{"compound": "InAlSnO4", "space_group": "C2/m", "method": "r²SCAN+rVV10", "conventional cell volume [Å³]": 388.9, "number of atoms in the cell": 28}